Formula & Space group & Functional & Volume of the unit cell [Å³] & Number of formula units Z & Volume per atom [Å³] \\
\hline
SnGeS2 & No. 8 & DFT-PBE & 185.0 & 2 & 23.13 \\